Simulation summary

MnCoP2 (Pmc21) by DFT (r2SCAN) → unit cell volume (8 atoms) 93.44 Å³
diamond cubic Si (Fd-3m, #227) by DFT (PBEsol) → unit cell volume 161.0 Å³, number of atoms in the cell 8
SmFe2C2 (I4/mmm) by hybrid DFT (HSE06) → unit cell volume (Z = 2) 115.9 Å³
PtCoGe (F-43m, #216) by PET-OMat-S (machine-learned potential) → unit cell volume 182.4 Å³, number of atoms in the cell 12
AlAgTe2 (R3m, #160) by rev-vdW-DF2 → unit cell volume (hexagonal axes, 12 atoms) 302.6 Å³, volume per atom 25.21 Å³
cubic perovskite TiSrO3 by revPBE+D3 → unit cell volume (5 atoms) 59.80 Å³, volume per atom 11.96 Å³
Al3P2As (P3m1, #156) by GFN1-xTB (tight binding) → unit cell volume (Z = 1) 128.7 Å³
TaLiN2 (I-42d, #122) by SCAN → unit cell volume (Z = 4) 208.1 Å³
Li4AgI5 (R3m) by DFT (LDA) → unit cell volume (hexagonal axes) 918.5 Å³, number of formula units Z 3, volume per atom 30.62 Å³
BSeS (Aea2, #41) by DFT (r2SCAN) → unit cell volume (Z = 8) 430.3 Å³, volume per atom 17.93 Å³
Ru2ScSi (P4/mmm, #123) by DFT (r2SCAN) → unit cell volume 56.00 Å³, number of formula units Z 1
In9Ni2Ba (P6/mmm, #191) by DFT (PBE) → unit cell volume (12 atoms) 298.4 Å³